Calculated properties

At the MS-PBEl level, NaAuC2 [P4/mmm] shows a cell volume (4 atoms) of 76.78 Å³. At the r²SCAN level, RaPbZrTiO6 [P4mm] shows a cell volume (10 atoms) of 143.4 Å³. According to EAM (force field), MoCo5 [P-62m] has a cell volume (6 atoms) of 71.16 Å³ and a volume per atom of 11.86 Å³. At the WC level, Ti3Pt3Ge2Pb [I-4m2] shows a cell volume of 330.7 Å³, a number of formula units Z of 2 and a volume per atom of 18.37 Å³.